formula, symmetry, method, remark, result
trigonal As₂BaCu₂La, P3̄m1, r2SCAN, doubtful, intraband plasma frequency ω_p (E ∥ c) 0.685 eV; ρλ along the c-axis 204.5 10⁻¹⁶ Ω m²
tetragonal GaNSr₂Ti, P4/mmm, PBEsol, -, intraband plasma frequency ω_p (E ∥ c) 3.598 eV; ρ × λ (directional average) 27.41 10⁻¹⁶ Ω m²; resistivity–mean free path product in the basal plane 41.40 10⁻¹⁶ Ω m²; ρλ along the c-axis 16.36 10⁻¹⁶ Ω m²; Poisson's ratio from the Hill-averaged bulk and shear moduli 0.220; longitudinal sound speed in the polycrystalline material 4.949 km s⁻¹
tetragonal ordered MgGe₀.₅Sn₀.₅, I4/mmm, optB86b-vdW, doubtful, intraband plasma frequency ω_p (E ∥ c) 7.560 eV